First-principles data

r2SCAN+U gives Fe2AuF3 in I-4m2 a conventional cell volume of 226.3 Å³ and a number of atoms in the cell of 12. r2SCAN predicts that IrCu4Al3 in P3m1 has a conventional cell volume of 106.5 Å³, a number of formula units Z of 1 and a volume per atom of 13.31 Å³. PBEsol predicts that Pd2NCl in P-4m2 has a conventional cell volume (Z = 1) of 59.54 Å³. r2SCAN gives Fe3B4 in Immm a conventional cell volume of 108.4 Å³ and a number of atoms in the cell of 14.